GeSe2 in Fdd2
functional: r2SCAN
longest Ge–X distance (X = first-shell neighbor): 2.379 Å